* Mn2Ni4Zn2C (I4/mmm): r2SCAN nearest-neighbour bond length d(Ni–C) 1.90 angstrom, nearest-neighbour bond length d(Mn–C) 1.96 angstrom, nearest-neighbour bond length d(Ni–Zn) 2.59 angstrom
* Ag3InAl2Se6 (I-4), electrons: HSE06 + spin-orbit coupling thermoelectric power at 600 K and a carrier density of 1e+18 cm⁻³ -348 μV/K, thermoelectric power at 600 K and a carrier density of 1e+19 cm⁻³ -165 μV/K, thermoelectric power at 600 K and a carrier density of 1e+20 cm⁻³ -47 μV/K
* Hf5Ru4Zn (P4/mmm), 99Ru Mössbauer spectroscopy: r2SCAN site-averaged isomer shift δ_IS (rel. to Ru metal) -0.07 mm/s
* RbBe2P3O10 (C2/c), n-type carriers: r2SCAN + spin-orbit coupling largest ratio of power factor to scattering time at 300 K 3.1 ×10¹⁰ W/(m K² s), largest ratio of power factor to scattering time at 600 K 8.5 ×10¹⁰ W/(m K² s), largest ratio of power factor to scattering time at 900 K 16 ×10¹⁰ W/(m K² s)
* TlInTeO6 (P321): derived from HSE06 and from an estimate of the branch point (r2SCAN) E_BP − E_CBM (shifted) 1.110 eV
* ordered InAs0.25P0.75 (Amm2): r2SCAN+rVV10 band gap pressure coefficient 82.2 meV/GPa, calculated dE_g/d ln V -5.58 eV, calculated rate of change of the minimum vertical gap with the natural logarithm of volume -5.58 eV, hydrostatic bulk modulus 67.9 GPa
* amorphous Ni61Au22P17: r2SCAN (remark: a learned potential made the glass; the alloy has partly unmixed; this method failed its lab check) κ_total(100 K) 2.64 W/(m K), κ_total(150 K) 3.79 W/(m K), κ_total(200 K) 4.90 W/(m K), κ_total(250 K) 5.97 W/(m K), κ_total(400 K) 9.10 W/(m K), κ_total(500 K) 11.2 W/(m K)
* crystalline WZrC2 deposited on a-Al2O3, with 7 O/nm² at the interface: r2SCAN (remark: a learned potential made the glass) metal work function after separation from the dielectric 4.786 eV
* MgGeP2(001)/ZnSe(100): r2SCAN+rVV10 with HSE06 band edges (remark: not checked against measurements) valence band discontinuity ΔE_v (positive if higher in MgGeP2) -0.08 eV, conduction band discontinuity ΔE_c (positive if higher in MgGeP2) -0.33 eV
* CuZn2AlTe4 (I-4), carriers: electrons: full matrix elements in PBEsol, on HSE06's bands (remark: not converged) μ_n computed using full matrix elements 1300 cm² V⁻¹ s⁻¹
* PbS (Cmcm): r2SCAN+rVV10 Δa/a (%) per 1% ΔV/V 0.28, percentage b-axis strain at 1% volumetric strain 0.58, percent c-axis strain at 1% volumetric strain 0.14
* hexagonal close-packed Tc: r2SCANh isotropic shear modulus 132 GPa, Young's modulus (isotropic average) 350 GPa, Poisson's ratio of a randomly oriented polycrystal 0.326, C11 539 GPa, C12 267 GPa, C13 196 GPa [measured: shear modulus 123 GPa (hcp, polycrystal, 298 K), Young's modulus 328 GPa (hcp, polycrystal, 78 K), Poisson's ratio 0.31 (hcp)]
* Pd2Sn4Sb (R-3m): r2SCAN abs(C_Q) for Sb 172 MHz, highest-frequency Sb NQR line 51.7 MHz
* Cu3Zn2Al (Cmmm), (151) surface: r2SCAN γ_surf 1.4 J m-2
* ordered Ba0.5Ca0.5F2 (Cmc21): PBEsol CBM effective mass 0.62 m_e
* Na2YbCdSb2 (Pmc21), p-type transport: r2SCAN + spin-orbit coupling (remark: The undoped crystal's own electrons and holes change the coefficient by 10 μV/K or more up to 10²¹ per cm³ at 300 K, up to 10²¹ at 600 K and up to 10²¹ at 900 K, and the second set's often at heavier doping and lower temperature too. Those values, of which some even have their sign reversed, hang on the overlap, and on giving electrons and holes the same relaxation time. r2SCAN can close a real gap. HSE06 gives these bands a gap of 0.68 eV; The holes are so heavy that they may hop rather than move in bands, which the calculation assumes) thermoelectric power at 600 K and a carrier density of 1e+18 cm⁻³ -116 μV/K, thermoelectric power at 600 K and a carrier density of 1e+19 cm⁻³ -116 μV/K, thermoelectric power at 600 K and a carrier density of 1e+20 cm⁻³ -119 μV/K, thermoelectric power at 600 K and a carrier density of 1e+21 cm⁻³ -140 μV/K